Simulation summary

With r2SCAN meta-GGA, we obtain for trigonal AuAgF6 (P312, trigonal) a vibrational contribution to the free energy at 50 K of 46 meV per atom, a vibrational contribution to the free energy at 100 K of 42 meV per atom, a vibrational contribution to the free energy at 200 K of 25 meV per atom, a vibrational contribution to the free energy at 298 K of -1 meV per atom, a vibrational contribution to the free energy at 600 K of -121 meV per atom and a vibrational contribution to the free energy at 1000 K of -337 meV per atom.
With r2SCAN meta-GGA, we obtain for CaRh2Ge2 (I4/mmm) a vibrational contribution to the free energy at 50 K of 33 meV per atom, a vibrational contribution to the free energy at 100 K of 30 meV per atom, a vibrational contribution to the free energy at 200 K of 13 meV per atom, a vibrational contribution to the free energy at 298 K of -15 meV per atom, a vibrational contribution to the free energy at 600 K of -143 meV per atom and a vibrational contribution to the free energy at 1000 K of -371 meV per atom.
With r2SCAN+rVV10, we obtain for triclinic CaSb2F12 (P-1, triclinic) a vibrational contribution to the free energy at 50 K of 56 meV per atom, a vibrational contribution to the free energy at 100 K of 52 meV per atom, a vibrational contribution to the free energy at 200 K of 37 meV per atom, a vibrational contribution to the free energy at 298 K of 14 meV per atom, a vibrational contribution to the free energy at 600 K of -94 meV per atom and a vibrational contribution to the free energy at 1000 K of -294 meV per atom.
With r2SCAN+rVV10, we obtain for orthorhombic sodium tetrabromogallate (Pnma, orthorhombic) a vibrational contribution to the free energy at 50 K of 20 meV per atom, a vibrational contribution to the free energy at 100 K of 12 meV per atom, a vibrational contribution to the free energy at 200 K of -19 meV per atom, a vibrational contribution to the free energy at 298 K of -61 meV per atom, a vibrational contribution to the free energy at 600 K of -234 meV per atom and a vibrational contribution to the free energy at 1000 K of -524 meV per atom.
With r2SCAN+rVV10, we obtain for monoclinic P2S7 (P2_1/c, monoclinic) a vibrational contribution to the free energy at 50 K of 51 meV per atom, a vibrational contribution to the free energy at 100 K of 48 meV per atom, a vibrational contribution to the free energy at 200 K of 32 meV per atom, a vibrational contribution to the free energy at 298 K of 8 meV per atom, a vibrational contribution to the free energy at 600 K of -104 meV per atom and a vibrational contribution to the free energy at 1000 K of -311 meV per atom.
With r2SCAN meta-GGA, we obtain for Gd(OH)3 (P63/m) a vibrational contribution to the free energy at 50 K of 161 meV per atom, a vibrational contribution to the free energy at 100 K of 160 meV per atom, a vibrational contribution to the free energy at 200 K of 153 meV per atom, a vibrational contribution to the free energy at 298 K of 140 meV per atom, a vibrational contribution to the free energy at 600 K of 69 meV per atom and a vibrational contribution to the free energy at 1000 K of -72 meV per atom.
With r2SCAN meta-GGA, we obtain for tetragonal Y2Ba3F12 (P4/mbm, tetragonal) a vibrational contribution to the free energy at 50 K of 41 meV per atom, a vibrational contribution to the free energy at 100 K of 37 meV per atom, a vibrational contribution to the free energy at 200 K of 22 meV per atom, a vibrational contribution to the free energy at 298 K of -4 meV per atom, a vibrational contribution to the free energy at 600 K of -123 meV per atom and a vibrational contribution to the free energy at 1000 K of -340 meV per atom.
With r2SCAN meta-GGA, we obtain for cubic Gd3CCl3 (I4_132, cubic) a vibrational contribution to the free energy at 50 K of 33 meV per atom, a vibrational contribution to the free energy at 100 K of 29 meV per atom, a vibrational contribution to the free energy at 200 K of 10 meV per atom, a vibrational contribution to the free energy at 298 K of -19 meV per atom, a vibrational contribution to the free energy at 600 K of -151 meV per atom and a vibrational contribution to the free energy at 1000 K of -386 meV per atom.
Calculations on tetragonal Cu2CaSrF8 (I-4, tetragonal) with r2SCAN meta-GGA yield a vibrational contribution to the free energy at 50 K of 45 meV per atom, a vibrational contribution to the free energy at 100 K of 43 meV per atom, a vibrational contribution to the free energy at 200 K of 28 meV per atom, a vibrational contribution to the free energy at 298 K of 5 meV per atom, a vibrational contribution to the free energy at 600 K of -107 meV per atom and a vibrational contribution to the free energy at 1000 K of -314 meV per atom.
With r2SCAN+rVV10, we obtain for Rb2S2 (P-62m) a vibrational contribution to the free energy at 50 K of 23 meV per atom, a vibrational contribution to the free energy at 100 K of 16 meV per atom, a vibrational contribution to the free energy at 200 K of -12 meV per atom, a vibrational contribution to the free energy at 298 K of -51 meV per atom, a vibrational contribution to the free energy at 600 K of -215 meV per atom and a vibrational contribution to the free energy at 1000 K of -492 meV per atom.
Calculations on tetragonal Co2DyGe2 (I4/mmm, tetragonal) with r2SCAN meta-GGA yield a vibrational contribution to the free energy at 50 K of 34 meV per atom, a vibrational contribution to the free energy at 100 K of 30 meV per atom, a vibrational contribution to the free energy at 200 K of 13 meV per atom, a vibrational contribution to the free energy at 298 K of -15 meV per atom, a vibrational contribution to the free energy at 600 K of -143 meV per atom and a vibrational contribution to the free energy at 1000 K of -372 meV per atom.
Calculations on K3CuS2 (R-3c) with r2SCAN+rVV10 yield a vibrational contribution to the free energy at 50 K of 26 meV per atom, a vibrational contribution to the free energy at 100 K of 21 meV per atom, a vibrational contribution to the free energy at 200 K of -3 meV per atom, a vibrational contribution to the free energy at 298 K of -37 meV per atom, a vibrational contribution to the free energy at 600 K of -187 meV per atom and a vibrational contribution to the free energy at 1000 K of -444 meV per atom.